Simulation summary

Q: What does PBE give for TiZrN2 in P-6m2?
A: The unit-cell volume (4 atoms) is 43.85 Å³.

Q: What does PET-OMat-S (machine-learned potential) give for γ-AgI?
A: The unit-cell volume is 291.2 Å³ and the number of atoms in the cell is 8.

Q: What does r2SCAN+rVV10 give for Ca16Mg7TiBi16 in P1?
A: The unit-cell volume is 1236 Å³ and the number of formula units Z is 1.

Task: estimate the PBEsol result for Rb3KIn4Bi4H4 in R3m.
Answer: unit-cell volume (hexagonal axes, 48 atoms) 1476 Å³